First-principles data

Compound, Space group, Functional, Result
Ni15PdAl4, "P4/mmm, tetragonal", DFT-r2SCAN, volume of the unit cell 222.4 Å³; number of formula units Z 1
sodium aluminum hydride (NaAlH4), "C2, monoclinic", DFT-PBE, volume of the unit cell (36 atoms) 494.6 Å³; volume per atom 13.74 Å³
α-uranium(VI) oxide, "P-3m1, trigonal", DFT-r2SCAN, volume of the unit cell (4 atoms) 51.16 Å³
sodium scandium tetrafluoride (NaScF4), "R-3m, rhombohedral", rSCAN, "volume of the unit cell (hexagonal axes, 18 atoms) 215.1 Å³; volume per atom 11.95 Å³"
Föppl-structure lithium peroxide, -, r2SCAN+U, volume of the unit cell (Z = 2) 63.68 Å³
Sr4Pd3Sn, "Pmm2, orthorhombic", DFT-PBEsol, volume of the unit cell (8 atoms) 228.5 Å³
half-Heusler ErNiSb, "F-43m, cubic", PBE+U, volume of the unit cell (Z = 4) 252.0 Å³
W3MoN4, Fdd2, PET-OMAD-S (machine-learned potential), volume of the unit cell (64 atoms) 643.0 Å³
BaHgF4, "R-3m, rhombohedral", DFT-PBE, "volume of the unit cell (hexagonal axes, 18 atoms) 320.1 Å³"
Ga2AlBP4, "Cm, monoclinic", DFT-r2SCAN, volume of the unit cell 287.3 Å³; number of formula units Z 2
Cs3Ca2Cl7, "I4/mmm, tetragonal", DFT-r2SCAN, volume of the unit cell (24 atoms) 816.7 Å³; volume per atom 34.03 Å³
fluorine (F), "R-3m, rhombohedral", vdW-DF-cx, volume of the unit cell (hexagonal axes) 98.34 Å³; number of atoms in the cell 6; volume per atom 16.39 Å³
Mn2NiAl, F-43m, DFT-r2SCAN, volume of the unit cell 205.8 Å³; number of atoms in the cell 16
chalcopyrite CdGeAs2, I-42d, PET-MAD-S 1.6 (machine-learned potential), volume of the unit cell (Z = 4) 404.3 Å³
RuVO5, "Imma, orthorhombic", r2SCAN+U, volume of the unit cell (Z = 4) 394.0 Å³; volume per atom 14.07 Å³
ordered Cs0.5Rb1.5S, "P-4m2, tetragonal", SevenNet-0 (machine-learned potential), volume of the unit cell (6 atoms) 251.4 Å³; volume per atom 41.90 Å³